* KAcSn2O6 in R32: r²SCAN cell volume (hexagonal axes, Z = 3) 406.8 Å³, volume per atom 13.56 Å³
* Y2Ru2B2C in C2/m: r²SCAN volume of the unit cell (Z = 2) 208.6 Å³
* NiSc3 in Immm: optB88-vdW cell volume V (8 atoms) 154.7 Å³
* HgNaCsF6 in P312: r²SCAN cell volume V 190.0 Å³, number of formula units Z 1, volume per atom 21.11 Å³
* Ni3Fe2Mn in Pmmm: GGA-PBEsol volume of the unit cell (6 atoms) 64.50 Å³
* thallium gallium ditelluride in Pnma: r²SCAN cell volume V 540.2 Å³, number of formula units Z 4
* CoGd6Te2 in P-62m: GGA-PBEsol volume of the conventional unit cell (Z = 1) 232.1 Å³, volume per atom 25.79 Å³
* Al4TaSc in F-43m: r²SCAN cell volume V 397.2 Å³, number of formula units Z 4, volume per atom 16.55 Å³
* Al2RuLi in Fm-3m: r²SCAN unit cell volume (Z = 4) 214.9 Å³
* ordered In0.5Ga0.5Sb in C222: r²SCAN cell volume 204.6 Å³, number of atoms in the cell 8
* Sn2BaSb2 in P-3m1: PET-MAD-S 1.6 (machine-learned potential) unit cell volume (Z = 1) 177.5 Å³
* MnRu in P4/mmm: GGA-PBEsol cell volume (Z = 1) 24.44 Å³